Computed values

crystal  space group  theory  unit cell volume (12 atoms) [Å³]
trigonal CsTmS2O8  P-3m1  DFT (r2SCAN)  216.8